We ran PET-OMat-S (machine-learned potential) on BaCuTiH6 in F-43m and found that its Hill-averaged shear modulus GH is 13.71 GPa, its polycrystalline Young's modulus (Hill) is 37.56 GPa, its elastic modulus C11 is 52.37 GPa, its elastic modulus C12 is 46.11 GPa, its elastic modulus C44 is 32.23 GPa and its νH is 0.370.
We ran DFT (r2SCAN) on erbium dialuminide in P6/mmm and found that its Hill-averaged shear modulus GH is 68.63 GPa, its polycrystalline Young's modulus (Hill) is 158.3 GPa, its elastic modulus C11 is 186.3 GPa, its elastic modulus C12 is 33.69 GPa, its elastic modulus C13 is 43.58 GPa and its elastic modulus C33 is 96.89 GPa.
We ran PET-OMat-S (machine-learned potential) on EuNiPb3 in I4mm and found that its Hill-averaged shear modulus GH is 8.01 GPa, its polycrystalline Young's modulus (Hill) is 22.74 GPa, its elastic modulus C11 is 69.95 GPa, its elastic modulus C12 is 36.57 GPa, its elastic modulus C13 is 37.65 GPa and its elastic modulus C33 is 64.33 GPa.
When Ti6PdSb2 in P-62m is calculated with PET-OMAD-S (machine-learned potential), the Hill-averaged shear modulus GH is 51.88 GPa, the polycrystalline Young's modulus (Hill) is 136.6 GPa, the elastic modulus C11 is 200.3 GPa, the elastic modulus C12 is 89.95 GPa, the elastic modulus C13 is 103.1 GPa and the elastic modulus C33 is 138.6 GPa.
We ran SevenNet-0 (machine-learned potential) on Ba6MgPbO2 in Fm-3m and found that its Hill-averaged shear modulus GH is 13.59 GPa, its polycrystalline Young's modulus (Hill) is 36.55 GPa, its largest normal-mode wavenumber at the simulation cell's Brillouin-zone center is 253.5 cm-1, its mixing energy relative to Ba3MgO and Ba3PbO in the Pm-3m structure is -1.317 meV per atom, its νH is 0.345 and its longitudinal sound speed in the polycrystalline material is 3.345 km s⁻¹.
We ran DFT (r2SCAN) on Ba6SiGeO2 in P4/mmm and found that its Hill-averaged shear modulus GH is 27.96 GPa, its polycrystalline Young's modulus (Hill) is 68.88 GPa, its elastic modulus C11 is 84.35 GPa, its elastic modulus C12 is 21.80 GPa, its elastic modulus C13 is 22.01 GPa and its elastic modulus C33 is 84.49 GPa.
When ZnCd2HgSe4 in Pmm2 is calculated with DFT (PBEsol), the Hill-averaged shear modulus GH is 17.48 GPa, the polycrystalline Young's modulus (Hill) is 47.35 GPa, the νH is 0.355, the longitudinal sound speed in the polycrystalline material is 3.520 km s⁻¹, the transverse sound velocity vt of the polycrystalline aggregate is 1.670 km s⁻¹ and the elastic-constant Debye temperature TD is 187.1 K.
When Y2Pt6B in Fm-3m (on the lattice of Sc2Pt6B) is calculated with PET-MAD-S 1.6 (machine-learned potential), the Hill-averaged shear modulus GH is 25.31 GPa, the polycrystalline Young's modulus (Hill) is 73.32 GPa, the elastic modulus C11 is 331.4 GPa, the elastic modulus C12 is 188.7 GPa, the elastic modulus C44 is 10.43 GPa and the νH is 0.448.
When RuCu2Al4 in Cmmm is calculated with HSEsol (remark: doubtful: the k-mesh, or the interpolation on it, may be too coarse), the Hill-averaged shear modulus GH is 92.65 GPa and the polycrystalline Young's modulus (Hill) is 229.2 GPa.
When SnGeSi4 in P3m1 is calculated with DFT (PBEsol), the Hill-averaged shear modulus GH is 50.20 GPa, the polycrystalline Young's modulus (Hill) is 123.6 GPa, the elastic modulus C11 is 148.2 GPa, the elastic modulus C12 is 42.66 GPa, the elastic modulus C13 is 35.68 GPa and the elastic modulus C33 is 164.7 GPa.
When Zn2Ge2P3Bi in C2 is calculated with PET-OMAD-S (machine-learned potential), the Hill-averaged shear modulus GH is 33.37 GPa, the polycrystalline Young's modulus (Hill) is 85.85 GPa, the νH is 0.286, the longitudinal sound speed in the polycrystalline material is 4.518 km s⁻¹, the transverse sound velocity vt of the polycrystalline aggregate is 2.472 km s⁻¹ and the elastic-constant Debye temperature TD is 293.0 K.
We ran EAM (force field) on PtPdCu3 in Imm2 and found that its Hill-averaged shear modulus GH is 38.51 GPa, its polycrystalline Young's modulus (Hill) is 105.4 GPa, its νH is 0.369, its longitudinal sound speed in the polycrystalline material is 3.817 km s⁻¹, its transverse sound velocity vt of the polycrystalline aggregate is 1.741 km s⁻¹ and its elastic-constant Debye temperature TD is 249.3 K.
We ran MEAM (force field) on FeCo4Ni2 in R3m (remark: doubtful: the cell isn't fully relaxed) and found that its Hill-averaged shear modulus GH is 90.90 GPa, its polycrystalline Young's modulus (Hill) is 239.6 GPa, its elastic modulus C11 is 334.0 GPa, its elastic modulus C12 is 146.3 GPa, its elastic modulus C13 is 162.2 GPa and its elastic modulus C33 is 370.3 GPa.
When SnGe4C in Cm is calculated with PET-OMAD-S (machine-learned potential), the Hill-averaged shear modulus GH is 39.90 GPa, the polycrystalline Young's modulus (Hill) is 102.3 GPa, the νH is 0.282, the empirical Vickers hardness estimate is 6.024 GPa, the longitudinal sound speed in the polycrystalline material is 4.763 km s⁻¹ and the transverse sound velocity vt of the polycrystalline aggregate is 2.623 km s⁻¹.
We ran PET-OMAD-S (machine-learned potential) on LuNiSiN in P4/nmm and found that its Hill-averaged shear modulus GH is 61.27 GPa, its polycrystalline Young's modulus (Hill) is 161.4 GPa, its elastic modulus C11 is 181.8 GPa, its elastic modulus C12 is 117.9 GPa, its elastic modulus C13 is 113.8 GPa and its elastic modulus C33 is 301.2 GPa.
When Ag2MnSO6 in R3 is calculated with SevenNet-0+D3(BJ) (machine-learned potential), the Hill-averaged shear modulus GH is 22.97 GPa, the polycrystalline Young's modulus (Hill) is 64.58 GPa, the elastic modulus C11 is 206.5 GPa, the elastic modulus C12 is 115.6 GPa, the elastic modulus C13 is 68.48 GPa and the elastic modulus C33 is 144.4 GPa.